MgGa5O8 (space group F-43m) by HISS → unit cell volume 586.1 Å³, number of formula units Z 4
Cs2 K1 Rb1 S1 Se1 (space group No. 24) by DFT (r2SCAN) → unit cell volume 1045 Å³, number of atoms in the cell 24
TaCoNi (space group Cmcm) by DFT (r2SCAN) → unit cell volume 152.8 Å³, number of atoms in the cell 12
Ni2Ru2Co4Si3Ge (space group Pm) by DFT-PBEsol → unit cell volume (12 atoms) 135.3 Å³
ScZrN2 (space group P4/mmm) by DFT (r2SCAN) → unit cell volume 46.76 Å³, number of atoms in the cell 4
Al2 Ru3 Si1 (space group No. 123) by SevenNet-0 (machine-learned potential) → unit cell volume (6 atoms) 79.31 Å³
S1 Ti2 (space group No. 164) by DFT (LDA) → unit cell volume (3 atoms) 45.76 Å³
Ir3 Ni1 (space group No. 221) by DFT (r2SCAN) → unit cell volume 54.16 Å³, number of formula units Z 1